C6H12As2O8 (space group P-1, triclinic) | r2SCAN | computed electronic band gap 2.29 eV
Rb3Cu3As2 (rubidium copper arsenide) (space group R-3m, rhombohedral) | r²SCAN+rVV10 | conduction-band density-of-states effective mass 1.0 m_0 | effective density of states in the conduction band at 300 K 2.6e+19 per cm³ | spacing of the two lowest CBs 0.33 eV | effective mass of a hole (m*h) 1.3 m_0 | valence band DOS mass 4.2 m_0 | VB effective density of states at 300 K 2.1e+20 per cm³
KYGeS3 (space group P21/m) | r²SCAN+rVV10 shifted to the HSE06 gap | refractive index at 589 nm at 26° to the c axis 2.36 | refractive index for 589 nm light polarised at an angle of 44° to the a-axis 2.59 | real part of the refractive index for E ∥ b at 589 nm 3.25
1T-TaS2/single-layer PtSe2 contact | r²SCAN+rVV10 | work of adhesion W_adh for rigid separation 0.297 J/m^2 | vertical separation dz at the interface 3.23 Å | contact work function 5.19 eV | vacuum level change (sheet-covered minus bare surface) -0.0953 eV
Cs2Al2Si3O10 (space group Fdd2) | r2SCAN | bulk modulus B0 31 GPa
BaGa3Al4 (space group P4/mmm) | r2SCAN | Fermi-level DOS projected onto Ba 5d orbitals (per eV per Ba atom) 0.11 | Fermi-level DOS projected onto Ga 4s orbitals (per eV per Ga atom) 0.041 | Fermi-level DOS projected onto Ga 4p orbitals (per eV per Ga atom) 0.16 | Fermi-level DOS projected onto Al 3p orbitals (per eV per Al atom) 0.12
Re (0001)/single-layer MoTe2 contact | r²SCAN+rVV10 | work of adhesion W_adh for rigid separation 1.33 J/m^2 | vertical separation dz at the interface 2.65 Å | contact work function 5.18 eV | vacuum level change (sheet-covered minus bare surface) -0.953 eV
Sr2Pt4As3 (strontium platinum arsenide) (space group I-4m2, tetragonal), (112) surface plane | r2SCAN | γ_surf 0.81 J/m^2
NiGeSe (space group Pca21, orthorhombic) | r2SCAN | free-carrier plasma frequency 0.50 eV | √⟨v_F²⟩ 2.01 ×10⁵ m/s | resistivity–mean free path product (ρλ) 421 ×10⁻¹⁶ Ω m² | minimum plasma frequency 0.43 eV | largest principal plasma frequency 0.57 eV | ρ × λ (best axis) 348 ×10⁻¹⁶ Ω m²
marcasite-type RuAs2 (space group Pnnm, orthorhombic), p-type carriers | HSE06 + SOC | maximum power factor divided by relaxation time at 300 K 27 ×10¹⁰ W/(m K² s) | maximum power factor divided by relaxation time at 600 K 89 ×10¹⁰ W/(m K² s) | maximum power factor divided by relaxation time at 900 K 140 ×10¹⁰ W/(m K² s)
ordered PbGe0.2Sn0.8 (space group R3m, rhombohedral) | r2SCAN | computed electronic band gap 0.00 eV
SrMgRh2Ge2 (strontium magnesium rhodium germanide) (space group P-3m1, trigonal) | r2SCAN | mean atomic volume 19.5 Å³/atom